{"compound": "VCrZn", "space_group": "P4/nmm", "method": "r²SCAN", "density [g/cm³]": 6.76, "cohesive energy [eV/atom]": 3.18, "states at Fermi level [per eV per atom]": 0.382}
{"compound": "TiMn3", "space_group": "Cm", "method": "r²SCAN", "density [g/cm³]": 6.25, "cohesive energy [eV/atom]": 3.67, "states at Fermi level [per eV per atom]": 0.60}
{"compound": "glassy As0.43Se0.57", "method": "r2SCAN+rVV10", "remark": "a learned potential made the glass", "density [g/cm³]": 4.436, "Young's modulus [GPa]": 15.447, "mean coordination": 2.433, "mean bond length [Å]": 2.430, "formation energy [eV/atom]": -0.030}
{"compound": "ordered Mo0.5W2.5Co", "space_group": "P-4m2", "method": "r²SCAN", "density [g/cm³]": 16.01, "mean distance to the nearest neighbour [Å]": 2.517, "lattice constant a [Å]": 4.911, "lattice constant c [Å]": 4.874, "mean distance from Mo to its 14 nearest neighbours [Å]": 2.848, "mean distance from W to its 14 nearest neighbours [Å]": 2.846}
{"compound": "NdZnAsO", "space_group": "P4/nmm", "method": "r²SCAN", "density [g/cm³]": 6.77, "energy above competing phases [meV/atom]": -92}
{"compound": "MoFe6Sb4", "space_group": "I4/mmm", "method": "r²SCAN", "density [g/cm³]": 7.58, "energy above competing phases [meV/atom]": 232, "cohesive energy [eV/atom]": 3.75, "states at Fermi level [per eV per atom]": 0.46}
{"compound": "V4Rh4Zn3In", "space_group": "I4mm", "method": "r²SCAN", "density [g/cm³]": 9.085, "mean distance to the nearest neighbour [Å]": 2.596, "lattice constant a [Å]": 4.250, "lattice constant c [Å]": 18.75, "mean distance from Zn to its 14 nearest neighbours [Å]": 2.871, "mean distance from In to its 14 nearest neighbours [Å]": 2.894}
{"compound": "In2GaN3", "space_group": "Pna2_1", "method": "r²SCAN", "density [g/cm³]": 6.73, "energy above competing phases [meV/atom]": 21, "cohesive energy [eV/atom]": 3.93}
{"compound": "Cs4BaSr3Sb3AsO12", "space_group": "P3", "method": "r²SCAN", "density [g/cm³]": 4.85}
{"compound": "amorphous Hf57Sc43 oxide", "method": "r2SCAN+rVV10", "remark": "a learned potential made the glass", "density [g/cm³]": 7.396, "Young's modulus [GPa]": 154, "mean coordination of the cations": 6.30, "mean bond length [Å]": 2.114, "formation energy [eV/atom]": -3.77}
{"compound": "Sc4Te5Se", "space_group": "C2/m", "method": "r²SCAN", "density [g/cm³]": 5.12, "energy above competing phases [meV/atom]": 92, "cohesive energy [eV/atom]": 4.44, "states at Fermi level [per eV per atom]": 0.16}
{"compound": "NaLiMo2O2Br2F8", "space_group": "P-1", "method": "rev-vdW-DF2", "density [g/cm³]": 3.54, "energy above competing phases [meV/atom]": 19}
{"compound": "Sr2HfSe4", "space_group": "P21/m", "method": "HSE", "density [g/cm³]": 5.123, "mean distance to the nearest neighbour [Å]": 2.662, "lattice constant a [Å]": 7.272, "lattice constant b [Å]": 7.275, "lattice constant c [Å]": 8.615, "β of the conventional cell [°]": 107.8}
{"compound": "glassy Si0.61B0.26Zr0.13O1.87", "method": "r2SCAN+rVV10", "remark": "a learned potential made the glass", "density [g/cm³]": 2.479, "Young's modulus [GPa]": 51.713, "mean coordination of the cations": 3.856, "mean bond length [Å]": 1.635, "formation energy [eV/atom]": -2.928}
{"compound": "R-niobium pentoxide", "experiment": "Nb2O5 (phase not stated): density 4.6 g/cm³ (given as specific gravity)", "method": "rev-vdW-DF2", "density [g/cm³]": 4.47, "energy above competing phases [meV/atom]": 21}
{"compound": "amorphous Co76Si13Sc11", "method": "r²SCAN", "remark": "a learned potential made the glass", "density [g/cm³]": 7.31}
{"compound": "amorphous Co56P19Ge14Zr11", "method": "r²SCAN", "remark": "a learned potential made the glass", "density [g/cm³]": 7.74}
{"compound": "niobium digermanide (NbGe2)", "space_group": "Cmcm", "system": "treated as non-magnetic", "experiment": "NbGe2 (CrSi2 type, P6222): density 8.295 g/cm³ (X-ray density)", "method": "r²SCAN", "density [g/cm³]": 7.87, "cohesive energy [eV/atom]": 4.91, "states at Fermi level [per eV per atom]": 0.505}
{"compound": "amorphous Ga95Zn5 oxide", "method": "r2SCAN+rVV10", "remark": "a learned potential made the glass", "density [g/cm³]": 5.317, "Young's modulus [GPa]": 115.858, "mean coordination of the cations": 4.621, "mean bond length [Å]": 1.901, "formation energy [eV/atom]": -1.989}
{"compound": "Sc2BeSi3", "space_group": "Fmmm", "method": "r²SCAN", "density [g/cm³]": 3.24, "energy above competing phases [meV/atom]": 29, "cohesive energy [eV/atom]": 4.90, "states at Fermi level [per eV per atom]": 0.17}
{"compound": "LiMo8O12(PO4)8", "space_group": "P-1", "method": "r2SCAN+U", "density [g/cm³]": 3.47, "energy above competing phases [meV/atom]": 13}
{"compound": "KNa8In4", "space_group": "I4/mmm", "method": "r²SCAN", "density [g/cm³]": 2.75, "energy above competing phases [meV/atom]": 30, "cohesive energy [eV/atom]": 1.60, "states at Fermi level [per eV per atom]": 0.39}
{"compound": "FeNi3As8", "space_group": "P2/m", "method": "r²SCAN", "density [g/cm³]": 7.13, "energy above competing phases [meV/atom]": 10, "cohesive energy [eV/atom]": 3.70, "states at Fermi level [per eV per atom]": 0.18}
{"compound": "glassy Zr0.54La0.25Si0.21O1.875", "method": "r2SCAN+rVV10", "remark": "a learned potential made the glass", "density [g/cm³]": 5.082, "Young's modulus [GPa]": 100.167, "mean coordination of the cations": 6.096, "mean bond length [Å]": 2.179, "formation energy [eV/atom]": -3.553}